Calculated properties

## La3Rh4Sn4 [I-43m, #217]
r²SCAN results
interband ε_2 at 3 eV: 13
interband ε_2 at 5 eV: 7.9

## Sr3Pt4Sb4 [Immm, #71]
r2SCAN+rVV10 results
ρλ along the worst axis: 30.0 ×10⁻¹⁶ Ω m²

## V4Mn3Rh [P4/mmm, #123]
r²SCAN results
shortest V–Mn distance: 2.59 Å
shortest V–Rh distance: 2.61 Å

## C6H14Bi2I8N2O4S2 [P2_1, #4]
r2SCAN+rVV10 shifted to the HSE06 gap results
n (λ = 589 nm, E at 19° to a): 2.32
refractive index n_b at 589 nm: 2.33
principal refractive index at 589 nm (axis inclined 22° to c): 2.39

## MnFe6Ge6 [Immm, #71]
r²SCAN results
plasma frequency: 4.26 eV
rms band velocity at the Fermi level: 4.92 ×10⁵ m/s
figure of merit ρ_0λ: 14.7 ×10⁻¹⁶ Ω m²
min. plasma freq.: 3.43 eV
max. plasma freq.: 5.54 eV
ρλ along the most favorable axis: 9.54 ×10⁻¹⁶ Ω m²

## amorphous Zn0.79In0.13Sn0.08O1.145
r2SCAN+rVV10 results
remark: a learned potential made the glass; this method failed its lab check; its conductivities tend to be low
thermal conductivity (Allen-Feldman, 300 K): 0.802 W/(m K)
thermal diffusivity (300 K): 0.297 mm²/s

## amorphous La0.76Sc0.24O1.5
r2SCAN+rVV10 results
remark: a learned potential made the glass
mass density (ρ): 5.861 g cm⁻³
tensile modulus: 85.381 GPa
average coordination number of the cations: 6.250
average bond length: 2.382 Å
formation energy E_f: -3.693 eV atom⁻¹

## BaMgZn2Al [I-4m2, #119]
r²SCAN results
stiffness coefficient c11: 88.4 GPa
stiffness coefficient c12: 15.1 GPa
stiffness coefficient c13: 32.3 GPa
stiffness coefficient c33: 61.5 GPa
stiffness coefficient c44: 33.9 GPa
stiffness coefficient c66: 19.1 GPa

## BaCoN3 [C2/m, #12], (11-1) facet, N termination above N and N, from the bulk band edges
HSE results
surface ionisation energy: 3.58 eV

## Pnma BiCuS2(001) on Fd-3m Ge(100)
r2SCAN+rVV10 results
shortest interatomic distance across the interface: 2.42 Å

## BaSrNF [R3m, #160]
r²SCAN results
root mean square atomic displacement (Ba, ∥ c, 298 K): 0.099 Å
√⟨u_⊥c²⟩ of Ba at 298 K: 0.098 Å
root mean square atomic displacement (Sr, ∥ c, 298 K): 0.096 Å
√⟨u_⊥c²⟩ of Sr at 298 K: 0.097 Å
root mean square atomic displacement (N, ∥ c, 298 K): 0.112 Å
√⟨u_⊥c²⟩ of N at 298 K: 0.103 Å

## CsKAgBr3 [P2_1/m, #11]
r2SCAN+rVV10 results
effective mass of holes in the b direction: 2.2 m_0
hole effective mass m_h* at 2° to the [101] axis: 4.1 m_0

## Fe5SiC [Cmc2_1, #36]
r²SCAN results
volume: 10.5 Å³/atom

## Sc2ZrPt3 [Cmmm, #65]
r²SCAN results
C_abs/V of a small sphere in water (400–700 nm): 30 μm²/μm³
C_abs/V of a small sphere in water (700–1350 nm): 5.2 μm²/μm³

## Cu2Mn3O8 [C2/m, #12], at 600 K
r2SCAN+U results
phononic part of the thermal conductivity for heat flow along the crystallographic a axis: 4.7 W/(m K)
phonon thermal conductivity along b: 7.7 W/(m K)
lattice thermal conductivity κ_l in the c direction: 7.3 W/(m K)

## MgAg5 [P-62m, #189]
r²SCAN results
bare intraband plasma frequency ħω_p: 8.20 eV
minimum unscreened plasma energy over polarizations: 8.06 eV
lowest plasmon excitation energy: 7.35 eV
LSPR quality factor −ε′/ε″ (λ = 633 nm): 4.2
solar absorptance at zero transmittance: 11 %
luminous transmittance of a 10 nm thick film: 43 %